Formula  Space group  System  Method  Lattice thermal conductivity (a) [W/(m K)]  Lattice thermal conductivity (b) [W/(m K)]  Lattice thermal conductivity (c) [W/(m K)]
CuAuS4  P2/c  at 300 K  DFT-r2SCAN  7.9  4.5  8.2
CdIn₄Sb₄Se  R3m, no. 160  calculated at 300 K  r2SCAN+rVV10  6.8  6.8  6.0